First-principles data

formula  space group  method  result
Ti$_3$ZrC$_4$  Cmmm, orthorhombic  MACE-MPA-0 (machine-learned potential)  cell volume 176.1 Å³; number of formula units Z 2
Pt$_4$Ni  I4/mmm, tetragonal  r2SCAN  unit cell volume 144.6 Å³; number of formula units Z 2